## Ba2CuSi2O7 (P-421m, #113)
r2SCAN and HSE06 results
highest longitudinal-optic (LO) polar mode frequency: 1046 cm-1

## Y2Cu2MgS5 (Cmcm, #63)
r2SCAN+rVV10 results
mass density: 4.42 g/cm³
energy above the lowest-energy combination of other phases: 40 meV atom⁻¹
cohesive energy: 5.02 eV atom⁻¹

## Re (0001)/ML BiOBr
r2SCAN+rVV10 results
unrelaxed interfacial cleavage energy: 0.607 J/m2
vertical separation dz at the interface: 2.689 Å
WF of the contact: 5.018 eV
vacuum level shift on adding the 2D layer: -0.743 eV

## La3Ni2Si4 (C2/m, #12)
r²SCAN results
bulk modulus: 94 GPa

## SrZn2As2 (P-3m1, #164), antisite Zn on the Sr sublattice
r2SCAN with HSE06 band edges results
remark: further charges may be stable
(0/2-) CTL above the VBM: 1.00 eV
(0/2-) CTL below the CBM: 0.14 eV

## K3Na2AuO2Te (P-4m2, #115), (001) in-plane biaxial strain of -2%
r²SCAN results
electron band mass: 1.03 m_e

## AlP (110)/LaSn3 interface
r²SCAN results
γ_int: 0.53 J/m2

## hexagonal La2O3 (P-3m1), N on O's site next to a vacancy of O
HSE results
remark: the host may rearrange around N_O–v_O(+8); N_O–v_O(+8) may not be converged; the host may rearrange around N_O(+7); N_O(+7) may not be converged; a level of N_O–v_O may be missing
Eb (energy cost of separating the pair) for Fermi level at the host's own trapped hole's level: -1.25 eV

## rhombohedral molybdenum disulphide
HSE results
remark: doubtful: it includes the strain energy of another functional's geometry
formation energy per atom: -0.93 eV atom⁻¹
experimental value: MoS2 (hexagonal, P63/mmc): formation enthalpy -275.7 kJ/mol (298 K)

## Bi23RuO37 (P1, #1)
r²SCAN results
atomic volume: 16.9 Å3/atom

## Ba2Mg2P3 (C2/m, #12), electrons
r2SCAN with spin–orbit coupling results
remark: The undoped crystal's own electrons and holes change the coefficient by 10 μV/K or more up to 10¹⁸ per cm³ at 600 K and up to 10¹⁹ at 900 K, and the second set's often at heavier doping and lower temperature too. Those values hang on the gap, and on giving electrons and holes the same relaxation time. r2SCAN usually makes a gap too narrow. HSE06 gives these bands a gap of 0.94 eV
maximum power factor per unit relaxation time (PF/τ) at 300 K: 8.6 ×10¹⁰ W/(m K² s)
maximum power factor per unit relaxation time (PF/τ) at 600 K: 16 ×10¹⁰ W/(m K² s)
maximum power factor per unit relaxation time (PF/τ) at 900 K: 22 ×10¹⁰ W/(m K² s)

## Ca6TaO8 (Fm-3m), neutral O vacancy, O-rich
r²SCAN results
formation energy: 6.31 eV

## Hf2TaS3Te3 (Cm, #8)
r2SCAN+D3(BJ) results
a-axis length: 14.36 Å
length of lattice vector b: 3.682 Å
c: 9.498 Å
mass density: 7.237 g/cm³
average nearest-neighbour interatomic distance: 2.604 Å
interaxial angle β in the conventional cell: 111.7 deg

## Sr3Ti2O6 (Immm)
r2SCAN+U results
formation energy per atom: -3.15 eV atom⁻¹

## YScSe2 (R3m, #160)
r²SCAN results
average volume of yttrium atoms by Bader partitioning: 15.6 Å^3
average volume of scandium atoms by Bader partitioning: 13.1 Å^3
average volume of selenium atoms by Bader partitioning: 30.5 Å^3

## K2Ag2PuTe4 (C2/m)
r2SCAN+rVV10 results
calculated minimum vertical gap between the valence and conduction bands: 0.11 eV
calculated band gap in the presence of spin-orbit coupling: 0.12 eV

## CrNi5As (P4/mmm, #123)
r2SCAN with spin–orbit coupling results
spin contribution to the magnetization: 0.44 T

## TiPt2S3Se3 (P3m1, #156), (0001) in-plane biaxial strain of -1.5%
r2SCAN+D3(BJ) results
out-of-plane strain ε⊥ for the (0001) orientation: 2.043 %

## C22H34Al2N2 (P-1, #2)
HSE results
calculated minimum vertical gap between the valence and conduction bands: 3.64 eV
calculated band gap in the presence of spin-orbit coupling: 3.60 eV

## GdRu2Al10(001) slab (Cmcm, #63), top layer Al, then Al and Ru2Al2
r²SCAN results
vacuum work function: 4.41 eV

## V7Pd (I4/mmm, #139)
r²SCAN results
bulk modulus: 203 GPa

## SrHf2N3 (P-3m1, #164)
r²SCAN results
mass density: 10.15 g/cm³
energy above the lowest-energy combination of other phases: -7 meV atom⁻¹
cohesive energy: 6.54 eV atom⁻¹
total DOS at the Fermi energy: 0.21 per eV per atom

## Ba2IrCu (R3m, #160), under an applied pressure of 2 GPa
HSE results
calculated E_gap: 0.00 eV

## scheelite-type scandium vanadate (I41/a, #88), antisite vanadium on the Sc sublattice
r2SCAN with HSE06 band edges results
number of unpaired electrons in the +2 charge state: 0.00
number of unpaired electrons in the +1 charge state: 1
number of unpaired electrons in the 0 charge state: 2
number of unpaired electrons in the -1 charge state: 3

## Na2InGaGe4 (Cc, #9)
HSE results
calculated E_gap: 0.79 eV

## BaLaTi2O6 (P4/mmm, #123)
PBEsol+DMFT results
largest long-lived d-shell local moment in the paramagnetic state: 0.189 Bohr magnetons
largest equal-time local magnetic moment of any d shell: 1.258 Bohr magnetons
quasiparticle mass enhancement: 1.379

## Sm2O2Se (P-3m1)
r²SCAN results
average net Bader charge per Sm atom: 2.08 e
average net Bader charge per O atom: -1.41 e
average net Bader charge per Se atom: -1.34 e

## zinc-blende ZnS (F-43m), Cl on S's site next to a vacancy of S
r²SCAN results
metastable (3+/2+) CTL above the VBM: 1.02 eV
metastable (2+/+) CTL above the VBM: 0.27 eV

## Ti5FeIr4 (P4/mmm, #123)
r²SCAN results
average volume of titanium atoms by Bader partitioning: 9.1 Å^3
average volume of iron atoms by Bader partitioning: 15.9 Å^3
average volume of iridium atoms by Bader partitioning: 21.0 Å^3

## La2Y4Sb3N2 (I4/mmm, #139)
r2SCAN+rVV10 results
reflectance at 450 nm: 31 %
reflectance at 550 nm: 29 %
reflectance at 633 nm: 29 %
reflectance at 650 nm: 28 %

## Y2GeNbN5 (Cmc21, #36)
HSE06 with spin–orbit coupling results
undoped conductivity σ along lattice vector a divided by scattering time τ at 600 K: 0.00018 ×10¹⁸ per Ω m s
undoped conductivity σ along lattice vector a divided by scattering time τ at 900 K: 0.012 ×10¹⁸ per Ω m s
intrinsic σ/τ along b at 600 K: 4.3e-05 ×10¹⁸ per Ω m s
intrinsic σ/τ along b at 900 K: 0.0028 ×10¹⁸ per Ω m s
c-axis electrical conductivity per relaxation time σ/τ of the undoped material at 600 K: 9.2e-05 ×10¹⁸ per Ω m s
c-axis electrical conductivity per relaxation time σ/τ of the undoped material at 900 K: 0.0057 ×10¹⁸ per Ω m s

## Sc3NiGa3Sn2 (P-62m)
r²SCAN results
reflectance at 450 nm: 52 %
reflectance at 550 nm: 50 %
reflectance at 633 nm: 51 %
reflectance at 650 nm: 52 %